Calculated properties

At the r2SCAN meta-GGA level, monoclinic Fe4Ir3Al (P21/m) shows a magnetic moment of 14.10 μB per formula unit.
According to r2SCAN meta-GGA, tetragonal MgVRh4Ga2 (P4/mmm) has a net magnetic moment per formula unit of 0.00 μB.
At the r2SCAN+U level, tetragonal KAgFeF6 (I-4) (remark: the magnetic order is undecided) shows a magnetic moment per formula unit of 0.00 μB.
According to r2SCAN+U, tetragonal Bi2MoO6 (I-42m) has a magnetic moment per formula unit of 0.00 μB.
According to DFT-LDA, Mg6MnO8 (Fm-3m) (remark: other calculations of this phase find no net moment) has a net moment of 3.0 μB/formula unit.
At the r2SCAN+U+rVV10 level, orthorhombic LiVSiO4 (Cmcm) shows a total magnetic moment per formula unit of 0.00 μB.
At the r2SCAN meta-GGA level, rhombohedral samarium oxide (Sm2O3) (R-3c) (remark: 4f moments left out) shows a magnetic moment of 0.00 μB/formula unit.
At the r2SCAN+rVV10 level, orthorhombic CsPOS2 (Pnna) shows a total magnetic moment of 0.00 μB per formula unit.
According to r2SCAN meta-GGA, orthorhombic Rb2Pt2CuAg (Pmmn) has a net magnetic moment per formula unit of 0.00 μB.
At the HSE06 hybrid DFT level, Se6S (C2) shows a magnetic moment per formula unit of 0.00 μB.
At the r2SCAN meta-GGA level, tetragonal CsLiCdSe2 (P42/mmc) shows a net magnetic moment per formula unit of 0.00 μB.
According to GGA-PBEsol, tetragonal Ba2UCuO6 (I4/mmm) (remark: other calculations of this phase find no net moment) has a total spin moment of 1.00 μB/formula unit.